formula & symmetry & functional & result \\
\hline
tetragonal Na$_{2}$Mg$_{2}$AsSb & P4mm & optPBE-vdW & unit cell volume (6 atoms) 153.2 Å³ \\
hexagonal Y$_{5}$Ge$_{3}$ & P6$_{3}$/mcm & DFT-r2SCAN & unit cell volume 402.7 Å³; number of formula units Z 2; volume per atom 25.17 Å³ \\
tetragonal CdSnO$_{2}$ & P4mm & DFT (LDA) & unit cell volume 64.41 Å³; number of formula units Z 1 \\
chalcopyrite BeGeN$_{2}$ & - & DFT-HSE06 & unit cell volume (16 atoms) 146.1 Å³ \\
hexagonal HfNiSb & P-6m2 & DFT-r2SCAN & unit cell volume 54.57 Å³; number of formula units Z 1 \\
monoclinic EuRh(PO$_{4}$)$_{2}$ & C2/m & DFT-r2SCAN & unit cell volume (24 atoms) 292.8 Å³ \\
tetragonal SrPt$_{2}$GaSi & P4/nmm & DFT-r2SCAN & unit cell volume 190.3 Å³; number of atoms in the cell 10 \\
Li4Cd5Bi5 & R3m & r2SCAN+rVV10 & unit cell volume (hexagonal axes) 1166 Å³; number of formula units Z 3 \\
cinnabar-type mercury telluride & - & DFT-r2SCAN & unit cell volume (6 atoms) 196.6 Å³ \\
rhombohedral ScFeO$_{3}$ & R-3 & DFT-PBE & unit cell volume (hexagonal axes) 333.7 Å³; number of formula units Z 6 \\
tetragonal Mg$_{2}$CdO$_{3}$ & I4/mmm & DFT-r2SCAN & unit cell volume 130.6 Å³; number of formula units Z 2; volume per atom 10.88 Å³ \\
TlGaCl6 & C2 & HSE06+D3 & unit cell volume (16 atoms) 424.4 Å³ \\